DFT results

formula, space group, method, field gradient Vzz (Ag) [×10²¹ V/m²], field gradient's asymmetry (Ag), field gradient Vzz (Ta) [×10²¹ V/m²], field gradient's asymmetry (Ta), quadrupole coupling size (Ta) [MHz], highest NQR line (Ta) [MHz]
monoclinic Ag2TaV2Se6, C2/m, r2SCAN meta-GGA, -3.11, 0.80, 9.83, 0.57, 754, 156